## BaO (P63/mmc)
EOM-CCSD results
EOM-CCSD average energy of the F-centre absorption band: 2.53 eV
photon energy hν of the lowest F-centre band component (EOM-CCSD): 2.21 eV
F-center band splitting (EOM-CCSD): 0.98 eV